DFT results

crystal; space group; method; result
ScTaFe3Pt3; P-4m2; DFT (PBE); "cell volume V (Z = 1) 117.6 Å³; volume per atom 14.70 Å³"
ThCu2; P6/mmm, hexagonal; DFT (r2SCAN); unit cell volume (Z = 1) 57.57 Å³
Nb3WB4; Amm2, orthorhombic; DFT (r2SCAN); "volume of the unit cell (16 atoms) 177.6 Å³; volume per atom 11.10 Å³"
LuBi2O4Br; P4/mmm, tetragonal; DFT (PBE); volume of the conventional unit cell (Z = 1) 139.8 Å³